r2SCAN+rVV10 run on SiP₄H₈ (space group P2₁/c, monoclinic) finished: modulus of rigidity = 4.1 GPa, elastic modulus (E) = 10.4 GPa, Poisson's ratio ν = 0.26, density = 1.41 g/cc, K = 7.2 GPa, universal anisotropy index (5G_V/GR + KV/KR − 6) = 0.49
r2SCAN+rVV10 run on La₄SiAsSe₂ (space group P2/m, monoclinic) finished: interband ε2 at 3 eV = 7.6, interband ε2 at 5 eV = 7.7
r²SCAN run on Y₂FeNi₃Ge₄ (space group P4̄m2, tetragonal) finished: 4d-projected electron count per Y site in the occupied bands = 2.2, barycentre of the filled part of the Y 4d band referenced to the Fermi energy = -2.82 eV, 3d-projected electron count per Fe site in the occupied bands = 6.7, barycentre of the filled part of the Fe 3d band referenced to the Fermi energy = -2.63 eV, 3d-projected electron count per Ni site in the occupied bands = 8.9, barycentre of the filled part of the Ni 3d band referenced to the Fermi energy = -2.17 eV
SevenNet-0 (machine-learned potential) run on ReFe2Al (space group F-43m) finished: lowest ω_opt(Γ) (< 0 if imaginary) = 129.4 1/cm
r²SCAN run on V₃Ni₁₂Al (space group P6̄m2, hexagonal) finished: E_f = -0.3 eV per atom
r²SCAN run on IrO(PO4) (space group C2/c) finished: density = 6.01 g/cc
r²SCAN run on CaY₃Mg₄ (space group P4/mmm, tetragonal) finished: magnetization M = 0.0 μB per atom
r2SCAN with spin–orbit coupling run on Mg₃Se₂S (space group Cc, monoclinic), negative charge carriers (e⁻) finished: absolute Seebeck coefficient S(T = 900 K) at doping level N = 1e+18 cm⁻³ = -470 μV/K, absolute Seebeck coefficient S(T = 900 K) at doping level N = 1e+19 cm⁻³ = -278 μV/K, absolute Seebeck coefficient S(T = 900 K) at doping level N = 1e+20 cm⁻³ = -143 μV/K
r2SCAN with HSE06 band edges run on rhombohedral Ca3SiO5 (space group R3m), interstitial H, in the growth that favours it most (remark: The perfect crystal gains by a distortion that a defect or a carrier set off in another calculation, so it is probably unstable at 0 K, and these numbers are for the undistorted form) finished: defect formation energy at the valence band maximum (q = +1) = -1.37 eV, defect formation energy at the valence band maximum (q = -1) = 4.80 eV
r2SCAN+rVV10 run on AgAl5Te8 (space group P-42m) finished: highest lattice vibrational frequency = 368 1/cm, maximum longitudinal phonon frequency at the Gamma point = 368 1/cm, mean phonon frequency = 163 1/cm, Debye temperature θD from the average phonon frequency = 313 K, largest phonon DOS gap = 93 1/cm, phonon zero-point energy EZP = 30.3 meV/atom
r²SCAN run on Ca₄Ga₃Si (space group Pmm2, orthorhombic) finished: interband ε2 at 0.5 eV = 16, interband ε2 at 0.75 eV = 11, interband ε2 at 1 eV = 13, interband ε2 at 1.25 eV = 15, interband ε2 at 1.5 eV = 17, interband ε2 at 2 eV = 18
r²SCAN run on Sc₂RuGa₈ (space group P4/mmm, tetragonal) finished: modulus of rigidity = 51.8 GPa, elastic modulus (E) = 131 GPa, Poisson's ratio ν = 0.27, density = 6.70 g/cc, K = 94.4 GPa, universal anisotropy index (5G_V/GR + KV/KR − 6) = 0.19
r²SCAN run on Ca₃Pd₄In₄ (space group Immm, orthorhombic) finished: 4d-projected electron count per Pd site in the occupied bands = 9.5, barycentre of the filled part of the Pd 4d band referenced to the Fermi energy = -2.99 eV, 5s-projected electron count per In site in the occupied bands = 1.3, barycentre of the filled part of the In 5s band referenced to the Fermi energy = -5.62 eV, 5p-projected electron count per In site in the occupied bands = 2.3, barycentre of the filled part of the In 5p band referenced to the Fermi energy = -2.61 eV
GW (G₀W₀@r2SCAN) run on ScAsS₃ (space group Pnma, orthorhombic) finished: calculated band gap = 1.8 eV
r²SCAN run on Na2SrMg(PO4)2 (space group C2/c), at 300 K finished: size of cubic forces relative to harmonic forces in per cent for classical thermal motion = 14, percentage contribution of tunneling to thermal conductivity = 32
GGA-PBEsol run on K₂NaAu₃C₆ (space group C2/m, monoclinic) finished: static k value = 9